First-principles data

With PBEsol, we obtain for Li$_{5}$NiN$_{2}$ in No. 164 a shear modulus G of 36 GPa and a tensile modulus of 90 GPa.
Calculations on CuIn$_{4}$AlTe$_{8}$ in No. 111 with mTASK yield a calculated min. direct gap of 1.179 eV.
Calculations on ScNiRuSi$_{2}$ in No. 119 with r2SCAN yield an unscreened Drude plasma frequency ħω_p of 4.21 eV, a smallest eigenvalue of the unscreened plasma frequency tensor of 3.69 eV, a lowest plasmon energy of 18.87 eV, a localised surface plasmon Q factor (−ε$_{1}$/ε$_{2}$) for 633 nm light of 0.32, a total solar absorptance of an opaque surface of 43 % and a T$_{lum}$ (film thickness 10 nm) of 33 %.
Calculations on CoSnO$_{3}$ in No. 161 with r2SCAN yield a maximum local magnetic moment of 2.50 Bohr magnetons, a J$_{s}$ of 0.00 T and an energy of the lowest non-ferromagnetic order relative to the ferromagnetic state of -30 meV per magnetic atom.